Q: What does phonons at Γ and the response to a field (r2SCAN) give for Ta₈BaO₁₄ [Pbam]?
A: The low-frequency dielectric constant used as input to AMSET is 24.5 and the effective polar phonon frequency in energy units is 56 meV.